First-principles data

Q: What does PBE give for Ge2SSe (Pmm2)?
A: The unit cell volume is 89.24 Å³ and the number of atoms in the cell is 4.

Task: estimate the r²SCAN result for orthorhombic SrCaSiO4 (No. 62).
Answer: cell volume V (28 atoms) 411.0 Å³